Calculated properties

When MnAl2Te4 (I-4) is calculated with r2SCAN, the conventional cell volume (Z = 2) is 450.7 Å³ and the volume per atom is 32.19 Å³.

We ran r2SCAN on terbium orthoborate (TbBO3) (Ama2) and found that its cell volume V (20 atoms) is 239.0 Å³.

We ran r2SCAN+U on LiV2O4 (P21212) and found that its volume of the conventional unit cell (Z = 2) is 129.4 Å³.

We ran optB86b-vdW on La2MgN2 (I4/mmm) and found that its conventional cell volume is 191.9 Å³, its number of formula units Z is 2 and its volume per atom is 19.19 Å³.

When ScMgInSn (Pmmm) is calculated with r2SCAN, the cell volume is 88.60 Å³ and the number of formula units Z is 1.

When silica (SiO2) (Pna21) is calculated with Vashishta (force field), the conventional cell volume (Z = 4) is 169.1 Å³.

We ran PBEsol on HfV5N6 (P-6m2) and found that its unit cell volume is 106.0 Å³, its number of formula units Z is 1 and its volume per atom is 8.831 Å³.

When YGe3 (Cmcm) is calculated with PBEsol, the unit-cell volume is 320.2 Å³ and the number of formula units Z is 4.

When rock-salt lithium chloride is calculated with PBE, the volume of the conventional unit cell is 137.4 Å³ and the number of atoms in the cell is 8.

We ran PBEsol on In2Al4AsPSb4 (Cm) and found that its unit-cell volume is 680.0 Å³ and its number of formula units Z is 2.

When Cd2In8SnSe3S13 (R3m) is calculated with r2SCAN+rVV10, the volume of the conventional unit cell (hexagonal axes) is 1916 Å³ and the number of atoms in the cell is 81.

We ran r2SCAN on Na2PtCl6 (P21/c) and found that its cell volume is 421.7 Å³ and its number of formula units Z is 2.

We ran HSE06 on BaCuScSe3 (Cmcm) and found that its unit cell volume (Z = 4) is 579.6 Å³.

When FeNi3 (P4/mmm) is calculated with MACE-MPA-0 (machine-learned potential) (remark: not the ground state), the volume of the conventional unit cell is 44.64 Å³ and the number of atoms in the cell is 4.

We ran PET-OMat-S (machine-learned potential) on SrTiNi2P2 (R3m) and found that its unit cell volume (hexagonal axes) is 312.6 Å³ and its number of atoms in the cell is 18.

We ran PBEsol on Zr30BeIn4Bi18N (P31m) and found that its unit cell volume is 1184 Å³, its number of formula units Z is 1 and its volume per atom is 21.92 Å³.

When PdZn5 (Amm2) is calculated with PBEsol, the cell volume V is 166.5 Å³ and the number of atoms in the cell is 12.

When Sr3Ag4Si2 (C2/m) is calculated with PBEsol, the cell volume V (Z = 2) is 447.9 Å³.

When PtCd4 (Im-3m) is calculated with r2SCAN, the volume of the conventional unit cell is 241.5 Å³, the number of formula units Z is 2 and the volume per atom is 24.15 Å³.

We ran PBE+D3 on Ga2Al5P2As5 (R3m) and found that its volume of the conventional unit cell (hexagonal axes, 42 atoms) is 944.3 Å³.

We ran r2SCAN+rVV10 on CsAgBrCl (P4/nmm) and found that its volume of the conventional unit cell is 264.8 Å³ and its number of atoms in the cell is 8.

We ran LDA on rock-salt TaC (Fm-3m) and found that its unit cell volume (8 atoms) is 85.98 Å³.

We ran MACE-MPA-0 (machine-learned potential) on HfSnSi2O8 (P1) and found that its volume of the conventional unit cell (12 atoms) is 232.0 Å³.

We ran r2SCAN on Ca8ZnSn2 (C2/m) and found that its unit-cell volume (22 atoms) is 717.0 Å³.

We ran r2SCAN on ordered Ba0.5Sr0.5Bi5 (C2/m) (remark: doubtful: it relaxed to a cell whose proportions differ from the given one's by over 8%) and found that its unit cell volume (24 atoms) is 854.9 Å³ and its volume per atom is 35.62 Å³.

When Ca2ZnO3 (P-3m1) is calculated with rigid-ion Morse (force field), the unit cell volume is 72.31 Å³, the number of formula units Z is 1 and the volume per atom is 12.05 Å³.

We ran r2SCAN on ScTi2N2 (C2/m) and found that its volume of the conventional unit cell (Z = 4) is 244.0 Å³.

When AuCuSb (Pmm2) is calculated with PBEsol, the volume of the unit cell is 109.9 Å³, the number of atoms in the cell is 6 and the volume per atom is 18.31 Å³.

We ran r2SCAN on NaTlS2 (P-6m2) and found that its cell volume V is 109.8 Å³ and its number of atoms in the cell is 4.

We ran PBEsol+D3(BJ)-ATM on Al3P2As (P3m1) and found that its volume of the unit cell is 124.5 Å³ and its number of atoms in the cell is 6.

We ran r2SCAN+U on K3Sr2UO6 (C2/m) and found that its cell volume (Z = 2) is 422.9 Å³.

We ran PBEsol on LaMgSi (I41md) and found that its unit cell volume is 296.4 Å³, its number of atoms in the cell is 12 and its volume per atom is 24.70 Å³.